First-principles data

compound	space group	theory	result	expt.
yttrium osmium oxide YOsO$_{4}$	#4	HSE06	computed direct band gap 2.05 eV; density 7.83 g/cm3; decomposition energy ΔE$_{d}$ (compound minus competing phases) 9 meV atom⁻¹	-
Zr2Pt2GaBi	I-42d	HSE06	computed direct band gap 1.25 eV; computed band gap in the presence of spin-orbit coupling 1.11 eV; computed direct gap E$_{g}$,dir with spin-orbit coupling included 1.11 eV	-
B2 KCl	-	HSE06	computed direct band gap 6.75 eV; computed band gap in the presence of spin-orbit coupling 6.51 eV	KCl (NaCl type, Fm-3m): band gap = 8.5 eV; KCl (phase not stated): band gap = 8.5 eV (77 K)
CdInSbTe	#160	HSE06	computed direct band gap 0.73 eV; density 5.61 g/cm3; decomposition energy ΔE$_{d}$ (compound minus competing phases) 20 meV atom⁻¹	-